{"compound": "Ge2Si3", "space_group": "Imma", "system": "biaxially strained by +2% in the (010) plane", "method": "DFT (r2SCAN)", "hole mass (harmonic mean over directions) [m_e]": 0.161, "energy relative to the unstrained cell [meV/atom]": 10.17, "mean in-plane stress, positive in tension [GPa]": 3.854}
{"compound": "BaCl2Cu2O6Te2", "space_group": "P21", "method": "r2SCAN and HSE06", "remark": "signs depend on the cell's orientation", "piezoelectric strain coefficient (d34) [pC/N]": -0.1, "piezoelectric strain coefficient (d36) [pC/N]": -6.0}